Sr2Rh2Si (C2/c) was studied in r2SCAN, where its reflectance at 450 nm equals 45 %, its reflectance at 550 nm equals 51 %, its reflectance at 633 nm equals 52 % and its reflectance at 650 nm equals 53 %.